DFT results

r2SCAN+rVV10 and r2SCAN run on CdK4P2 (R-3m, No. 166) finished: strongest infrared line = 349 cm-1, strongest infrared line's intensity = 583 km/mol, total infrared intensity = 1303 km/mol, highest polar longitudinal frequency = 380 cm-1
r²SCAN run on Mo3PtGaN (P213) finished: calculated band gap with spin-orbit coupling = 0.00 eV